Simulation summary

Formula, Symmetry, Method, Reflectance at a wavelength of 450 nm [%], Reflectance at a wavelength of 550 nm [%], Reflectance at a wavelength of 633 nm [%], Reflectance at a wavelength of 650 nm [%]
Zn2IrLa2, No. 12, r²SCAN, 47, 46, 59, 60
CuPt6W, No. 123, r²SCAN, 71, 71, 69, 68
Al4IrYSi2, No. 123, r²SCAN, 49, 55, 57, 57
Ga4CoLa, No. 63, r²SCAN, 57, 61, 60, 60
La4As3, I-43d, r2SCAN+rVV10, 33, 27, 32, 33
IrRuLaP2, No. 119, r²SCAN, 43, 45, 46, 46
Cu2YAs2O4Se2, No. 12, r²SCAN, 28, 30, 28, 27
ZnRh6Zr5, No. 71, r²SCAN, 42, 40, 42, 44